| Crystal | Space group | Theory | Result |
|---|---|---|---|
| Fr2CrS2 | Ibam | r2SCAN+rVV10 | field gradient Vzz (Fr) -12.6 ×10²¹ V/m²; field gradient's asymmetry (Fr) 0.50; field gradient Vzz (Cr) -3.34 ×10²¹ V/m²; field gradient's asymmetry (Cr) 0.37; quadrupole coupling size (Cr) 12.1 MHz; highest NQR line (Cr) 6.20 MHz |
| Hf2FeIr2CuGa2 | No. 115 | r2SCAN | field gradient Vzz (Fe) -0.86 ×10²¹ V/m²; field gradient's asymmetry (Fe) 0.00 |